Simulation summary

- chromium titanium fluoride (CrTiF8) (P-1): r2SCAN+U+rVV10 cell volume 248.0 Å³, number of formula units Z 2, volume per atom 12.40 Å³
- TiAl3-type TaNi$_{3}$: r2SCAN+rVV10 conventional cell volume 95.12 Å³, number of formula units Z 2
- AgHgO (P4/mmm): SevenNet-0 (machine-learned potential) unit-cell volume 55.00 Å³, number of atoms in the cell 3
- In$_{3}$Al$_{3}$P$_{3}$Sb$_{2}$As (Amm2): PBE volume of the unit cell (48 atoms) 1280 Å³, volume per atom 26.66 Å³
- In$_{2}$GaAlSe$_{6}$ (P-6m2): PBE conventional cell volume (10 atoms) 253.6 Å³
- Rb$_{3}$TaTe$_{4}$ (Cmc2$_{1}$): PBE volume of the unit cell 1452 Å³, number of formula units Z 4
- Ag$_{2}$Ga$_{2}$SeTe$_{3}$ (C2): PBEsol volume of the unit cell 453.9 Å³, number of atoms in the cell 16
- RhCdAuZn$_{3}$ (I4/mmm): SOGGA cell volume V (Z = 4) 357.9 Å³